DFT results

[HSE12] LaOs2Zn2C (P4/mmm): unit-cell volume = 95.20 Å³, number of atoms in the cell = 6, volume per atom = 15.87 Å³
[DFT (r2SCAN)] In4GaPAs4 (Cm): unit cell volume = 534.0 Å³, number of atoms in the cell = 20
[DFT (PBEsol)] sodium hexafluorophosphate (NaPF6) (Fm-3m): unit cell volume (32 atoms) = 487.8 Å³
[DFT (PBEsol)] IrPtCoAl3 intermetallic (P4mm): cell volume (Z = 1) = 78.22 Å³, volume per atom = 13.04 Å³
[DFT (PBEsol)] Tb2NiRh2 intermetallic (Cmce): conventional cell volume (20 atoms) = 368.4 Å³
[DFT (PBEsol)] lithium metagermanate (Li2GeO3) (P2_12_12_1): unit cell volume (Z = 4) = 265.6 Å³, volume per atom = 11.07 Å³
[r2SCAN+rVV10] copper indium zirconium selenide (CuInZrSe3) (P2_1/m): cell volume (12 atoms) = 286.1 Å³, volume per atom = 23.84 Å³
[r2SCAN+rVV10] lanthanum indium arsenide (LaInAs2) (P3m1): conventional cell volume (4 atoms) = 117.5 Å³, volume per atom = 29.38 Å³
[DFT (r2SCAN)] lanthanum ruthenium silicide (La2Ru3Si5) (P4/mnc): conventional cell volume (40 atoms) = 693.6 Å³
[DFT (r2SCAN)] copper magnesium selenide (Cu2MgSe2) (P2_1): unit cell volume = 212.3 Å³, number of formula units Z = 2
[MACE-MPA-0 (machine-learned potential)] shandite-type Rh3Pb2Se2: unit-cell volume (hexagonal axes, Z = 3) = 433.2 Å³
[DFT (r2SCAN)] strontium calcium tungsten oxide (Sr2CaWO6) (I4/m): unit cell volume (Z = 2) = 276.6 Å³
[HISS] TlIrTe2 (P-3m1): conventional cell volume (4 atoms) = 109.9 Å³
[PET-MAD-S 1.6 (machine-learned potential)] Ga2Al3As4Sb (R3m): volume of the unit cell (hexagonal axes) = 720.6 Å³, number of formula units Z = 3
[DFT (PBEsol)] NbWAl6 intermetallic (P4/mmm): conventional cell volume = 122.1 Å³, number of atoms in the cell = 8, volume per atom = 15.26 Å³
[rev-vdW-DF2] 1T-TiSe2 (P-3m1): conventional cell volume = 64.22 Å³, number of atoms in the cell = 3